{"compound": "DyCo2B2", "space_group": "I4/mmm", "method": "r2SCAN meta-GGA", "max. phonon frequency [1/cm]": 639, "⟨ω_ph⟩ [1/cm]": 343, "Debye temp. (from avg. phonon frequency) [K]": 659, "width of the largest phonon bandgap [1/cm]": 87, "E_ZPE [meV/atom]": 63.9, "mass-specific isochoric heat capacity at 298 K [J g⁻¹ K⁻¹]": 0.320}